Calculated properties

V2Pd9Bi (P4/mmm), neutral Bi on the vanadium site, 24-atom supercell, referenced to the pure elements by DFT-PBEsol -> defect formation energy 0.44 eV